Simulation summary

| Compound | Space group | Functional | Result |
|---|---|---|---|
| Ta3SiGe4 | P-43m | r²SCAN | unit cell volume (8 atoms) 193.0 Å³ |
| rock-salt PbSe | Fm3̄m | PBE | cell volume V 240.3 Å³; number of atoms in the cell 8 |
| ScPo | P6₃/mmc | SCAN | unit cell volume 110.9 Å³; number of atoms in the cell 4 |
| CSi₇ | P3m1 | WC | cell volume (Z = 1) 142.0 Å³ |